C11H10Br2O3 [P21]
functional: r2SCAN+rVV10
distance to the next valence band: 0.02 eV

Cd5Se4S [P3m1]
functional: r2SCAN+rVV10
distance to the next valence band: 0.00 eV

C16H10AgF6N4O2Sb [P-1]
functional: r2SCAN+rVV10
distance to the next valence band: 0.01 eV

PbHCl3 [P-1]
functional: r2SCAN+rVV10
distance to the next valence band: 0.28 eV

Dy5C2Br9 [P21/c]
functional: r2SCAN+rVV10
distance to the next valence band: 0.00 eV

C6H4PbS2 [P21/c]
functional: r2SCAN+rVV10
distance to the next valence band: 0.00 eV

K4SrU3O12 [Im-3m]
functional: r²SCAN
distance to the next valence band: 0.00 eV

KZnScCl6 [P-31c]
functional: r2SCAN+rVV10
distance to the next valence band: 0.00 eV